Formula; Space group; Case; Theory; Remark; Result
cuprite Cu₂O(110)/SiC(110) [F-43m] interface; -; -; r2SCAN+rVV10 with HSE06 band edges; -; "ΔEv (Cu₂O relative to SiC) 0.67 eV; ΔEc (Cu₂O relative to SiC) 0.39 eV"
interface between crystalline Ta₃WC₄ and a-HfO₂; -; -; r2SCAN with HSE06 band edges; "a learned potential made the glass; doubtful"; φBp 3.96 eV
C14H16N2O6S2; P21/c; -; HSE; -; calculated energy gap 3.11 eV
tetragonal LaSbO₄; No. 88; -; r2SCAN + SOC; -; "spin splitting of the valence band 0.00 meV; k-linear spin-splitting coefficient of the valence band 0.00 eV Å; spin-splitting energy ΔE (CB) 0.00 meV; conduction-band spin-splitting coefficient α 0.00 eV Å"
cubic K₂NaMgF₆; No. 225; -; r²SCAN; -; fluorine 2p density of states at the Fermi energy per eV per fluorine atom 1.34
monoclinic C₁₈H₃₈N₄O₇; No. 5; -; r2SCAN+rVV10; -; "carbon 2p occupation number per atom 2.8; mean energy of the filled carbon 2p states measured from the valence band edge -4.50 eV; hydrogen 1s occupation number per atom 0.7; mean energy of the filled hydrogen 1s states measured from the valence band edge -5.27 eV; oxygen 2p occupation number per atom 4.8; mean energy of the filled oxygen 2p states measured from the valence band edge -2.79 eV"
monoclinic Cu₂CoCrO₄; No. 12; +1.2% biaxial strain parallel to (001); HISS; -; magnetic moment per atom 0.00 Bohr magnetons per atom
orthorhombic SrNiSi; No. 62; -; r²SCAN; -; "mean Bader basin volume V_Bader of Sr 20.2 Å^3; mean Bader basin volume V_Bader of Ni 18.8 Å^3; mean Bader basin volume V_Bader of Si 26.9 Å^3"
hexagonal WS₂(0001)/cubic CdSe(111)A; -; -; r2SCAN+rVV10; -; "work of separation W_sep 0.187 J m⁻²; minimum atom–atom distance between film and substrate 3.17 Å; interfacial dipole shift 0.130 eV"
cubic S; No. 221; -; LDA; doubtful; average Fermi velocity 15.19 10⁵ m/s
orthorhombic Li₅CrF₈; No. 65; -; r2SCAN+U; -; magnetic moment per atom 0.21 Bohr magnetons per atom
tetragonal Sc₂MoAg; No. 123; -; r²SCAN; -; "intraband plasma frequency 4.19 eV; rms band velocity at the Fermi level 3.95 ×10⁵ m/s; product of resistivity and mean free path 11.9 ×10⁻¹⁶ Ω m²; smallest principal plasma frequency 3.96 eV; highest plasma frequency ωp in any direction 4.62 eV; figure of merit ρλ along the optimal transport axis 11.2 ×10⁻¹⁶ Ω m²"
orthorhombic Cu₆AlSi; No. 25; -; r²SCAN; -; ΔEf -0.13 eV/atom
tetragonal Hf₃Ni₄Bi₂Sb₂; No. 121; -; r²SCAN; without LO-TO splitting; ω_max(Γ) 226 cm-1
monoclinic NaSr₂Fe₂N₃; No. 15; uniaxial strain ∥ [100]: -4.5%; PET-OMat-S (machine-learned potential); -; "E_strained − E_unstrained 5.579 meV/atom; uniaxial stress (tension positive) -2.425 GPa"
orthorhombic Mg₃CdO₄; No. 65; temperature: 600 K; r²SCAN; -; "force from third-order IFCs as % of that from second-order IFCs at classical thermal displacements 21; four-phonon percentage of the total scattering rate of heat-carrying phonons 16; 100 × κC/(κP + κC) 17"
glassy Al₂O₃–B₂O₃–SiO₂ (48.7 mol% Al₂O₃, 19.3 mol% B₂O₃, 31.9 mol% SiO₂); -; -; r2SCAN+rVV10; a learned potential made the glass; dens. 2.65 g/cm3
FeIr3; P4/mmm; -; BEEF-vdW; -; magnetic moment per atom 0.00 Bohr magnetons per atom
cubic Cs₂CdFe(CN)₆; No. 225; -; DD-r2SCANH with spin-orbit coupling; -; offset of the lowest direct gap above the band gap computed with DD-r²SCANH 0.21 eV
monoclinic Au₆AgSn₅; No. 6; Zn_Ag defect, site fraction 1/4; SOGGA; -; density of states N(E) averaged over approximately EF ± 0.4 eV 0.365 states/eV per atom
rhombohedral SiP; No. 166; conduction electrons; HSE06 + SOC; -; "maximum PF/τ at 300 K 30 ×10¹⁰ W/(m K² s); maximum PF/τ at 600 K 93 ×10¹⁰ W/(m K² s); maximum PF/τ at 900 K 160 ×10¹⁰ W/(m K² s)"
orthorhombic Pb₃CdS₄; No. 74; -; vdW-DF-C09; doubtful: it includes the strain energy of another functional's geometry; ΔEf -0.78 eV/atom
PtSSe; P2/m; -; r2SCAN+D3(BJ); -; "unit cell dimension a 5.247 Å; b 3.628 Å; cell length c 6.288 Å; mass per unit volume 8.493 g/cm3; mean nearest-neighbour distance 2.426 Å; average bond length from S to its 3 closest atoms 2.392 Å"
Sc2IrCu; Fm-3m; neutral Sc-on-Ir antisite, 32-atom cell; r2SCAN+SOC; -; density of states N(E) averaged over approximately EF ± 0.4 eV 0.570 states/eV per atom